| Formula | Symmetry | Method | Remark | Result |
|---|---|---|---|---|
| FeGe4Y2 | Amm2 | DFT (r2SCAN) | - | largest atomic moment 2.08 μB; magnetisation 0.00 T; size of the spin polarisation at Fermi level 0.00 %; lead of parallel spins over the best other order -65 meV per magnetic atom |
| O4TiV2 | Fd-3m | r²SCAN+U | - | largest atomic moment 2.13 μB; magnetisation 0.00 T; lead of parallel spins over the best other order -210 meV per magnetic atom |
| CrN5P2 | C2/m | r²SCAN+rVV10 | - | largest atomic moment 2.76 μB; magnetisation 0.00 T; lead of parallel spins over the best other order -167 meV per magnetic atom |
| CrO6ScTe | P-31c | hybrid DFT (HSE06) | - | largest atomic moment 2.44 μB; magnetisation 0.00 T; lead of parallel spins over the best other order -5 meV per magnetic atom |
| CoPd5SiB | Pmc21 | DFT (r2SCAN) | the magnetic order is undecided | largest atomic moment 1.81 μB; magnetisation 0.00 T; size of the spin polarisation at Fermi level 0.00 %; lead of parallel spins over the best other order -3 meV per magnetic atom |